Simulation summary

r²SCAN run on cubic spinel zinc gallium oxide finished: ρ = 6.15 g/cm³, formation energy with respect to competing phases = -56 meV/atom, cohesive energy = 4.62 eV/atom [lab value: density 6.17 g/cm³ (spinel, single crystal)]